Task: estimate the r2SCAN+rVV10 result for C₂₀H₂₀N₂O₈Zn (P1̄, #2).
Answer: 45 component of the elastic stiffness tensor in Voigt notation -3.6 GPa, 46 component of the elastic stiffness tensor in Voigt notation -0.5 GPa and 56 component of the elastic stiffness tensor in Voigt notation -0.4 GPa

Q: What does DFT (PBEsol) give for BaGa₅IrRh (C2/m, #12)?
A: The V/N is 19.2 Å³/atom.